DD-r2SCANH run on Sb₄O₇ (space group P-1) finished: calculated electronic band gap = 4.39 eV